Calculated properties

AlV₃O₉ (C2/c) was studied in r²SCAN, where its r²SCAN bandgap excluding SOC equals 2.74 eV. Within r²SCAN, Y2PS (R-3m) is found to have an E_form of -2.1 eV/atom. A complex of carbon replacing phosphorus and zinc replacing indium (CP–ZnIn) in zinc-blende InP (F4̄3m) was studied in HSE (remark: C_P–Zn_In(+2) can rearrange into a lower defect; the host may rearrange around C_P–Zn_In(+2)), where its binding energy (Fermi level at the valence band maximum, positive if bound) equals 0.28 eV. C₁₂H₄Cl₄S₄ (P2₁/c) was studied in r²SCAN with spin–orbit coupling, where its valence-band spin splitting equals 0.00 meV, its valence-band linear Rashba/Dresselhaus spin-splitting coefficient equals 0.00 eV Å, its spin-orbit-induced spin splitting in the conduction band equals 0.00 meV and its k-linear conduction-band spin-splitting coefficient equals 0.00 eV Å. Ni₅Te₄ (Pmm2) was studied in r²SCAN, where its E_form equals -0.2 eV/atom. Within r²SCAN, YB4 (P4/mbm) is found to have an average self-force constant of Y of 145 N/m and an average self-force constant of B of 322 N/m. Sr3Sc2Si3O12 (Ia-3d) was studied in HSE, where its computed VBM–CBM gap equals 5.5 eV. Hf₃ZrS₈ (R3̄m) was studied in HSE06 with spin–orbit coupling, where its σ/τ at zero doping and T = 900 K equals 0.00048 ×10¹⁸ per Ω m s. Within r²SCAN shifted to the HSE06 gap, Na₃Mn₂TaSe₆ (C2/m) is found to have a computed excess of the optical onset over the energy gap of 0.09 eV, a direct absorption edge (α = 10 μm⁻¹) of 1.54 eV, an α_dir(589 nm) of 21 per μm and a limiting efficiency of a 0.5-micrometre-thick solar cell based on the direct absorption spectrum of 30.3 %. YRuIr (Imma) (biaxially strained by +3% in the (001) plane) was studied in r²SCAN (remark: without LO-TO splitting), where its highest phonon wavenumber at q = 0 (without LO–TO splitting) equals 221 1/cm. C14H18CoN12O8 (P-1) was studied in r²SCAN+rVV10, where its electric field gradient (EFG) V_zz at cobalt nuclei equals -14.4 ×10²¹ V/m², its EFG asymmetry (Co) equals 0.22, its size of the Co NMR quadrupolar coupling C_Q equals 146 MHz and its maximum cobalt nuclear quadrupole resonance (NQR) frequency equals 31.2 MHz. Within r²SCAN+rVV10, BeSiN₂ (110) (Pca2₁) is found to have a surface energy per unit area of 2.7 J m-2. Na3Ag2Sn4 (C2/m) was studied in r²SCAN, where its average interband ε₂ between 800 and 2500 nm equals 12. Within r²SCAN+rVV10, Li3Y2ScTe6 (C2/m) is found to have a convex hull distance ΔE_hull of 10 meV/atom, an atomization energy per atom of 4.21 eV/atom, a mass per unit volume of 5.07 g/cc and a ΔE_f with SOC of -1.468 eV/atom. SrAgAl₂Si (Imm2) was studied in r²SCAN, where its Sr-4d N(E_F) per eV per Sr atom equals 0.30, its Ag-4d N(E_F) per eV per Ag atom equals 0.053, its Al-3p N(E_F) per eV per Al atom equals 0.20 and its Si-3p N(E_F) per eV per Si atom equals 0.18. Within r²SCAN+rVV10, Pd₂ZrTe₃ (P2₁/m) is found to have a shortest Pd–Te bond length of 2.65 Å and a shortest Zr–Te bond length of 2.84 Å. Within r²SCAN, TiW₄ (C2/m) is found to have a density of states at the Fermi level of 0.55 per eV per atom. RuCo₂Ni₂ (C2/m) was studied in r²SCAN, where its computed VBM–CBM gap equals 0.0 eV. Within r²SCAN shifted to the HSE06 gap with spin–orbit coupling, AgPbCl₃ (Cm) is found to have a direct absorption edge (α = 1 μm⁻¹) of 3.19 eV, a computed excess of the optical onset over the energy gap of 0.09 eV, a direct absorption edge (α = 10 μm⁻¹) of 3.43 eV, an α_dir(589 nm) of 0.00 per μm and a limiting efficiency of a 0.5-micrometre-thick solar cell based on the direct absorption spectrum of 2.7 %. Within r²SCAN+SOC, Pd₃TeSe (R3) is found to have a volume of 20 Å³/atom. Within r²SCAN, tetragonal LiLuF₄ (temp. 300 K) is found to have a frequency at 50% cumulative lattice thermal conductivity for 100 nm grains of 61 1/cm and a frequency at 90% cumulative lattice thermal conductivity for 100 nm grains of 301 1/cm. RbMgTiBr₆ (C2/c) was studied in r²SCAN+U+rVV10, where its electric field gradient (EFG) V_zz at rubidium nuclei equals -2.61 ×10²¹ V/m², its EFG asymmetry (Rb) equals 0.15, its size of the Rb NMR quadrupolar coupling C_Q equals 8.42 MHz, its maximum rubidium nuclear quadrupole resonance (NQR) frequency equals 4.22 MHz, its electric field gradient (EFG) V_zz at magnesium nuclei equals 0.107 ×10²¹ V/m² and its EFG asymmetry (Mg) equals 0.79. Fe₂TiO₄ (C2/c) was studied in r²SCAN+U, where its elastic stiffness constant C11 equals 194 GPa, its elastic stiffness constant C12 equals 139 GPa, its elastic stiffness constant C13 equals 160 GPa, its elastic stiffness constant C22 equals 236 GPa, its elastic stiffness constant C23 equals 129 GPa and its elastic stiffness constant C33 equals 197 GPa. Within r²SCAN, Sr2MgPd4Si3 (P-4m2) is found to have an Im ε_inter at ħω = 3 eV of 6.3 and an Im ε_inter at ħω = 5 eV of 5.0.